Compound  Space group  Case  Functional  Remark  Lattice thermal conductivity [W/(m K)]  Isotopically pure lattice thermal conductivity [W/(m K)]  Lattice thermal conductivity in 100 nm grains [W/(m K)]  Lattice thermal diffusivity [mm²/s]  Isochoric heat capacity [MJ/(m³ K)]  Heat capacity weighted anharmonic linewidth percent of frequency
Ag2GaS3 (silver gallium sulfide)  #9  absolute temperature 300 K  r2SCAN  metallic, and in good metals electrons carry most of the heat; the lattice part leaves out scattering by electrons, so may be too high  1.2  1.2  0.84  0.71  1.74  3.1
CsIn5S8 (cesium indium sulfide)  #12  absolute temperature 300 K  r2SCAN  -  0.73  0.74  0.69  0.46  1.58  7.2